DFT results

At the HSE12 level, Ga1 Re1 Si1 (P4/nmm) shows a calculated maximum bandgap in the neighbourhood of the Fermi energy of 0.907 eV and a calculated energy separation between the highest filled and lowest empty states of 0.907 eV.
According to HSE06, Ga substituting for Ge in TiGeO4 (Cmmm) (1 in 4) has a calculated maximum bandgap in the neighbourhood of the Fermi energy of 2.832 eV and a calculated energy separation between the highest filled and lowest empty states of 0.000 eV.
At the HISS+SOC level, a B-for-As substitution in As1 S2 Sb2 (C2/m) (1/6 substitution) shows a calculated maximum bandgap in the neighbourhood of the Fermi energy of 1.040 eV and a calculated energy separation between the highest filled and lowest empty states of 1.040 eV.
According to HSE06, an As-for-Se substitution (site 1 of 3) in Cd4 Hg2 S3 Se3 (Pmm2) (1/6 substitution) has a calculated maximum bandgap in the neighbourhood of the Fermi energy of 0.691 eV and a calculated energy separation between the highest filled and lowest empty states of 0.000 eV.